Calculated properties

Ti3NiPd3 [C2/m] by r2SCAN => energy above the ground-state hull 91 meV per atom, E_coh 4.89 eV per atom, density of states at the Fermi level 0.78 per eV per atom, unenhanced Sommerfeld coefficient γ 12.81 mJ/(mol K²), mass density 8.24 g/cm^3